DFT results

[MN15-L] HfZrO4 (Pc), +0.5% biaxial strain in the (001) plane: calculated band-gap energy = 4.65 eV